DFT results

At the r2SCAN meta-GGA level, Cu2HgIn2S5 [Cm, No. 8] shows an energy above hull of 13 meV/atom, a cohesive energy of 3.33 eV/atom, a states at Fermi level of 0.005 per eV per atom, an unenhanced Sommerfeld coefficient of 0.11 mJ/(mol K²), a density of 5.39 g/cm³ and a formation energy with spin-orbit coupling of -0.550 eV/atom. According to r2SCAN meta-GGA, TlCu6O8I [Fm-3m, No. 225] has an energy above hull of 0.0 meV/atom, a cohesive energy of 3.82 eV/atom, a states at Fermi level of 0.25 per eV per atom, an unenhanced Sommerfeld coefficient of 9.4 mJ/(mol K²), a density of 7.09 g/cm³ and a formation energy with spin-orbit coupling of -0.727 eV/atom. According to r2SCAN meta-GGA, SrPt2Sb2 [P4/nmm, No. 129] has an energy above hull of 2 meV/atom, a cohesive energy of 4.50 eV/atom, a states at Fermi level of 0.51 per eV per atom, an unenhanced Sommerfeld coefficient of 5.95 mJ/(mol K²), a density of 10.24 g/cm³ and a formation energy with spin-orbit coupling of -0.816 eV/atom. In the lab, SrPt2Sb2 (phase not stated) shows a Sommerfeld coefficient of 9.2 mJ/(mol K²) (polycrystal, arc-melted; structure differs from tetragonal CaBe2Ge2 type). At the r²SCAN+rVV10 level, Zr2PS2 [R-3m, No. 166] shows an energy above hull of 36 meV/atom, a cohesive energy of 6.01 eV/atom, a states at Fermi level of 0.34 per eV per atom, an unenhanced Sommerfeld coefficient of 4.05 mJ/(mol K²) and a density of 4.40 g/cm³. At the r2SCAN meta-GGA level, Rh6In3Sn2B2 [P-62m, No. 189] shows an energy above hull of 11 meV/atom, a cohesive energy of 4.99 eV/atom, a states at Fermi level of 0.28 per eV per atom, an unenhanced Sommerfeld coefficient of 8.6 mJ/(mol K²), a density of 9.66 g/cm³ and a formation energy with spin-orbit coupling of -0.473 eV/atom. According to r2SCAN meta-GGA, Hf2Ta4Al3C3 [C2/c, No. 15] has an energy above hull of 5 meV/atom, a cohesive energy of 7.20 eV/atom, a states at Fermi level of 0.30 per eV per atom, an unenhanced Sommerfeld coefficient of 8.5 mJ/(mol K²), a density of 11.12 g/cm³ and a formation energy with spin-orbit coupling of -0.690 eV/atom. At the r2SCAN meta-GGA level, TaNbMo14 [Cmmm, No. 65] shows an energy above hull of 1 meV/atom, a cohesive energy of 5.89 eV/atom, a states at Fermi level of 0.48 per eV per atom, an unenhanced Sommerfeld coefficient of 18.1 mJ/(mol K²), a density of 10.56 g/cm³ and a formation energy with spin-orbit coupling of -0.060 eV/atom. According to r2SCAN meta-GGA, Sr2Ni4Sn3Ge [P-4m2] has an energy above hull of 73 meV/atom, a cohesive energy of 3.98 eV/atom, a states at Fermi level of 0.56 per eV per atom, an unenhanced Sommerfeld coefficient of 13.2 mJ/(mol K²), a density of 6.98 g/cm³ and a formation energy with spin-orbit coupling of -0.394 eV/atom. At the r2SCAN meta-GGA level, Zr3Cu2Zn [Fd-3m, No. 227] shows an energy above hull of 57 meV/atom, a cohesive energy of 4.55 eV/atom, a states at Fermi level of 1.02 per eV per atom, an unenhanced Sommerfeld coefficient of 14.40 mJ/(mol K²) and a density of 7.43 g/cm³. At the r2SCAN meta-GGA level, Li2CeSnS4 [P2/m, No. 10] shows an energy above hull of 79 meV/atom, a cohesive energy of 4.20 eV/atom, a states at Fermi level of 0.76 per eV per atom, an unenhanced Sommerfeld coefficient of 14.24 mJ/(mol K²), a density of 3.95 g/cm³ and a formation energy with spin-orbit coupling of -1.419 eV/atom. According to r2SCAN meta-GGA, Ti3Pt4 [R-3] has an energy above hull of 56 meV/atom, a cohesive energy of 6.21 eV/atom, a states at Fermi level of 0.66 per eV per atom, an unenhanced Sommerfeld coefficient of 10.78 mJ/(mol K²), a density of 13.96 g/cm³ and a formation energy with spin-orbit coupling of -0.945 eV/atom. According to r2SCAN meta-GGA, Tb2Cu2In [P4/mbm, No. 127] has an energy above hull of 0.0 meV/atom, a states at Fermi level of 0.73 per eV per atom, an unenhanced Sommerfeld coefficient of 8.65 mJ/(mol K²) and a density of 8.84 g/cm³. According to r2SCAN meta-GGA, Sc2WFe3 [P6_3/mmc, No. 194] has an energy above hull of 102 meV/atom, a cohesive energy of 5.02 eV/atom, a states at Fermi level of 0.86 per eV per atom, an unenhanced Sommerfeld coefficient of 12.18 mJ/(mol K²), a density of 7.97 g/cm³ and a formation energy with spin-orbit coupling of -0.020 eV/atom.